## orthorhombic Zr2AuP in Amm2
PET-OMat-S (machine-learned potential) results
cell volume V (Z = 2): 151.8 Å³
volume per atom: 18.97 Å³

## NaLaO2 in I41/amd
CHGNet 0.3.0 (machine-learned potential) results
cell volume: 265.0 Å³
number of atoms in the cell: 16
volume per atom: 16.56 Å³

## Ge2Si in Imm2
PET-MAD-S 1.6 (machine-learned potential) results
volume of the conventional unit cell: 262.5 Å³
number of formula units Z: 4

## alpha-Ti
r²SCAN results
unit cell volume (2 atoms): 34.60 Å³